Computed values

## La8P4Se2S (C2/m, No. 12)
PET-OMat-S (machine-learned potential) results
volume of the unit cell: 871.7 Å³
number of atoms in the cell: 30

## HfZr2TiN4 (Imm2, No. 44)
GGA-PBE results
unit cell volume: 182.9 Å³
number of formula units Z: 2
volume per atom: 11.43 Å³

## Fe3Al2Si4 (Cmcm)
GGA-PBEsol results
unit-cell volume (36 atoms): 438.1 Å³

## NiGaO3 (P63/mmc, No. 194)
r²SCAN results
unit cell volume (Z = 2): 99.63 Å³

## CaTi2O5 (P21, No. 4)
HSE results
unit cell volume: 714.9 Å³
number of formula units Z: 8

## Cs2BaThS4 (P2/m, No. 10)
r²SCAN+rVV10 results
unit-cell volume: 270.2 Å³
number of formula units Z: 1

## Zn3Se2Te (P31m, No. 157)
N12 results
volume of the conventional unit cell (12 atoms): 292.4 Å³

## Na6Hf2O7 (C2/c, No. 15)
r²SCAN+rVV10 results
unit cell volume: 749.4 Å³
number of atoms in the cell: 60

## CsCdNpSe3 (Cmcm, No. 63)
r²SCAN+rVV10 results
volume of the unit cell (Z = 4): 775.9 Å³

## MgTiFe4 (F-43m, No. 216)
r²SCAN results
unit cell volume: 325.7 Å³
number of atoms in the cell: 24

## Sc3Ir2Ga (P4/mmm, No. 123)
LDA results
unit cell volume: 98.45 Å³
number of atoms in the cell: 6

## TiNiPt5 (P4/mmm, No. 123)
BEEF-vdW results
unit cell volume (Z = 1): 112.4 Å³
volume per atom: 16.06 Å³

## In2Al2P3Bi (Amm2)
GGA-PBEsol results
cell volume: 406.1 Å³
number of formula units Z: 2
volume per atom: 25.38 Å³

## CdCu2SiSe4 (I-42m, No. 121)
HSE results
unit cell volume (16 atoms): 363.6 Å³

## CS2 (P42/mnm, No. 136)
HSE06+D3 results
unit-cell volume: 186.0 Å³
number of atoms in the cell: 6

## CoCuSn4 (R-3m, No. 166)
GGA-PBEsol results
unit cell volume (hexagonal axes): 364.9 Å³
number of atoms in the cell: 18

## Sr3Ca4Au4 (Immm)
r²SCAN results
unit cell volume: 677.8 Å³
number of atoms in the cell: 22
volume per atom: 30.81 Å³

## La5Os2O12 (C2/m, No. 12)
r²SCAN results
volume of the unit cell (38 atoms): 576.5 Å³
volume per atom: 15.17 Å³

## Ag2ZnSiTe4 (I-4, No. 82)
vdW-DF-C09 results
conventional cell volume (Z = 2): 467.1 Å³

## Ta4MoC4 (I4/m, No. 87)
r²SCAN+rVV10 results
cell volume (18 atoms): 212.9 Å³

## Ag3Cu3Sn2 (Pm, No. 6)
PET-MAD-S 1.6 (machine-learned potential) results
cell volume V (8 atoms): 132.5 Å³

## Hg2STe (P63mc, No. 186)
r²SCAN results
cell volume: 246.5 Å³
number of formula units Z: 2
volume per atom: 30.81 Å³

## Tm2SiO5 (P-1, No. 2)
r²SCAN results
conventional cell volume (32 atoms): 381.4 Å³
volume per atom: 11.92 Å³

## Ti3Mo3C2N4 (P-3m1, No. 164)
r²SCAN results
volume of the conventional unit cell: 121.9 Å³
number of formula units Z: 1